Simulation summary

BaAl2ZrO6 [I-42m] was studied in rigid-ion Morse (force field), where its unit-cell volume (20 atoms) equals 216.5 Å³.